Computed values

When Li vacancy in LiCa2C3H (space group P4/mbm) is calculated with r2SCAN with HSE06 band edges, the transition level above valence band (0/-1) is 0.01 eV and the transition level below conduction band (0/-1) is 1.99 eV.
When the Ti vacancy in PtFeTi2Sb2 (space group I-42d) is calculated with r2SCAN with HSE06 band edges, the transition level above valence band (-2/-3) is 0.97 eV and the transition level below conduction band (-2/-3) is 0.63 eV.
When a Ta atom occupying a Zr lattice site in ZrSrF6 (space group Cmme) is calculated with HSE, the transition level above valence band (+1/0) is 6.59 eV, the transition level below conduction band (+1/0) is 2.13 eV, the transition level above valence band (0/-1) is 8.02 eV and the transition level below conduction band (0/-1) is 0.70 eV.
When the Te vacancy in InMgCuTe3 (space group Cm) (at (0.5, 0, 0.2), Wyckoff 2a) is calculated with HSE (remark: further charges may be stable), the transition level above valence band (+2/0) is 0.21 eV and the transition level below conduction band (+2/0) is 1.21 eV.
When H in an interstitial position in Cd2P6O17 (space group P21/c) is calculated with HSE (remark: By its imaginary polar vibration the perfect crystal would distort at 0 K, and these numbers are for the undistorted form), the transition level above valence band (+1/-1) is 4.11 eV and the transition level below conduction band (+1/-1) is 2.34 eV.
We ran r2SCAN with HSE06 band edges on the O vacancy in HfSrSi3O9 (space group P-6c2) (Wyckoff site 6k, x = 0.42, y = 0.29, z = 0.25) (remark: further charges may be stable) and found that its transition level above valence band (+2/0) is 2.59 eV and its transition level below conduction band (+2/0) is 3.95 eV.
We ran HSE on a N atom occupying an O lattice site in macedonite (TiPbO3) (2c site (0.5, 0, 0.35)) and found that its transition level above valence band (+3/+2) is 0.34 eV and its transition level below conduction band (+3/+2) is 2.78 eV.
We ran PBE0 on Li on Zn's site next to a vacancy of Ga in InGaZnO4 (space group P2/m) (an ordered alloy) (remark: the host may rearrange around Li_Zn–v_Ga(+1); Li_Zn–v_Ga(0) can rearrange into a lower defect; Li_Zn–v_Ga can rearrange into a lower defect) and found that its transition level above valence band (+1/0) is 1.24 eV.
We ran r2SCAN with HSE06 band edges on an O self-interstitial in NbLi4KO5 (space group P-1) and found that its transition level above valence band (+2/+1) is 0.60 eV, its transition level below conduction band (+2/+1) is 4.99 eV, its transition level above valence band (+1/0) is 0.66 eV, its transition level below conduction band (+1/0) is 4.93 eV, its transition level above valence band (0/-1) is 2.88 eV and its transition level below conduction band (0/-1) is 2.71 eV.
We ran r2SCAN with HSE06 band edges on a Li atom occupying a Ca lattice site in Zn3Ca3Te2O12 garnet (remark: further charges may be stable) and found that its transition level above valence band (0/-1) is 1.26 eV and its transition level below conduction band (0/-1) is 2.97 eV.
When S on Ge's site next to a vacancy of Ge in diamond-cubic Ge (space group Fd-3m) is calculated with r²SCAN, the transition level above valence band (0/-1) is 0.14 eV and the transition level above valence band (-1/-2) is 0.34 eV.
We ran r2SCAN with HSE06 band edges on H in an interstitial position in ZnCa5O6 (space group C2/m) and found that its transition level above valence band (+1/-1) is 3.73 eV and its transition level below conduction band (+1/-1) is 1.41 eV.
When a Sn self-interstitial in Sn2Ca5As6 (space group Pbam) is calculated with HSE, the transition level above valence band (+2/0) is 0.30 eV, the transition level below conduction band (+2/0) is 0.50 eV, the transition level above valence band (0/-1) is 0.37 eV, the transition level below conduction band (0/-1) is 0.43 eV, the transition level above valence band (-1/-2) is 0.65 eV and the transition level below conduction band (-1/-2) is 0.15 eV.
When a Cr atom occupying a Ni lattice site in NiMgLa2O6 (space group R-3) is calculated with HSE, the transition level above valence band (+2/+1) is 0.17 eV, the transition level below conduction band (+2/+1) is 2.50 eV, the transition level above valence band (+1/0) is 0.86 eV, the transition level below conduction band (+1/0) is 1.81 eV, the transition level above valence band (0/-1) is 2.19 eV and the transition level below conduction band (0/-1) is 0.48 eV.
We ran r2SCAN with HSE06 band edges on Ta on Lu's site in M-type LuTaO4 (space group C2/c) and found that its transition level above valence band (+2/+1) is 3.99 eV, its transition level below conduction band (+2/+1) is 1.73 eV, its transition level above valence band (+1/0) is 4.98 eV, its transition level below conduction band (+1/0) is 0.74 eV, its transition level above valence band (0/-1) is 5.10 eV and its transition level below conduction band (0/-1) is 0.62 eV.
When H in an interstitial position in YBO2Se (space group Cmc21) is calculated with HSE, the transition level above valence band (+1/-1) is 1.32 eV and the transition level below conduction band (+1/-1) is 1.96 eV.
When a Zr atom occupying a La lattice site in monoclinic La2SiO5 (4e Wyckoff site, (x, y, z) = (0.01, 0.12, 0.23)) is calculated with r2SCAN with HSE06 band edges, the transition level above valence band (+1/0) is 5.26 eV, the transition level below conduction band (+1/0) is 0.97 eV, the transition level above valence band (0/-1) is 5.60 eV, the transition level below conduction band (0/-1) is 0.64 eV, the transition level above valence band (-1/-2) is 5.82 eV and the transition level below conduction band (-1/-2) is 0.42 eV.
We ran HSE on La on Hg's site in Hg2CdZnS4 (space group I-42m) and found that its transition level above valence band (+1/0) is 1.37 eV and its transition level below conduction band (+1/0) is 0.00 eV.
We ran HSE on a N atom occupying a S lattice site in DyPS4 (space group I41/acd) (32g (0.07, 0.0, 0.84)) (remark: 4f levels left out) and found that its transition level above valence band (+3/+1) is 0.42 eV, its transition level below conduction band (+3/+1) is 2.79 eV, its transition level above valence band (+1/-1) is 0.73 eV and its transition level below conduction band (+1/-1) is 2.48 eV.
When a N–Y defect pair (N_O–Y_Hf) in monoclinic HfO2 is calculated with r²SCAN (remark: the host may rearrange around N_O–Y_Hf(+1)), the transition level above valence band (+1/-2) is 1.24 eV.
When Cd on Ga's site next to Zn on Ga's site in zinc-blende GaP (space group F-43m) is calculated with HSE, the transition level above valence band (0/-1) is 0.11 eV, the transition level below conduction band (0/-1) is 2.13 eV, the transition level above valence band (-1/-2) is 0.49 eV and the transition level below conduction band (-1/-2) is 1.75 eV.
We ran HSE on a S self-interstitial in MgS (space group R3m) and found that its transition level above valence band (+2/+1) is 0.70 eV, its transition level below conduction band (+2/+1) is 3.83 eV, its transition level above valence band (+1/0) is 0.79 eV, its transition level below conduction band (+1/0) is 3.74 eV, its transition level above valence band (0/-2) is 3.26 eV and its transition level below conduction band (0/-2) is 1.27 eV.
We ran HSE on Pb on Bi's site in Bi12SiO20 (space group I23) and found that its transition level above valence band (+1/-1) is 0.88 eV and its transition level below conduction band (+1/-1) is 2.73 eV.
We ran DD-RSH-CAM on a Se atom occupying a P lattice site in RuSi4P4 (space group P1) (at (0.34, 0.23, 0.76), Wyckoff 1a) and found that its transition level above valence band (+1/-1) is 1.81 eV and its transition level below conduction band (+1/-1) is 0.28 eV.
We ran HSE on a Ba self-interstitial in GaBaF5 (space group P212121) (remark: further charges may be stable) and found that its transition level above valence band (+2/0) is 6.76 eV and its transition level below conduction band (+2/0) is 1.78 eV.
When the O vacancy in β-PbO (space group Pbcm) is calculated with HSE (remark: further charges may be stable), the transition level above valence band (+2/0) is 2.00 eV and the transition level below conduction band (+2/0) is 0.96 eV.
We ran r2SCAN with HSE06 band edges on Pd on La's site in LaPdSbO6 (space group P312) and found that its transition level above valence band (-1/-2) is 2.90 eV, its transition level below conduction band (-1/-2) is 0.65 eV, its transition level above valence band (-2/-3) is 3.19 eV and its transition level below conduction band (-2/-3) is 0.36 eV.
When a Li atom occupying a Ca lattice site in WCaSr2O6 (space group P21/c) is calculated with r2SCAN with HSE06 band edges, the transition level above valence band (0/-1) is 1.19 eV and the transition level below conduction band (0/-1) is 3.44 eV.
We ran PBE0 on a B–O defect pair (B_Al–O_N) in AlN and found that its transition level above valence band (+1/0) is 5.13 eV and its transition level above valence band (0/-1) is 5.45 eV.
We ran HSE on Li on Ta's site in LiTaO3 (space group Pnma) and found that its transition level above valence band (0/-1) is 1.49 eV, its transition level below conduction band (0/-1) is 2.75 eV, its transition level above valence band (-1/-4) is 1.70 eV and its transition level below conduction band (-1/-4) is 2.54 eV.
When a C atom occupying an O lattice site in cubic Sc2O3 is calculated with r2SCAN with HSE06 band edges, the transition level above valence band (+2/+1) is 2.87 eV and the transition level below conduction band (+2/+1) is 2.82 eV.
When the Se vacancy in Be2CdSe3 (space group Fdd2) (site multiplicity 16, Wyckoff letter b, coordinates 0.0, 0.26, 0.14) is calculated with HSE (remark: further charges may be stable), the transition level above valence band (+2/0) is 1.43 eV, the transition level below conduction band (+2/0) is 1.91 eV, the transition level above valence band (0/-1) is 2.79 eV, the transition level below conduction band (0/-1) is 0.55 eV, the transition level above valence band (-1/-2) is 3.22 eV and the transition level below conduction band (-1/-2) is 0.12 eV.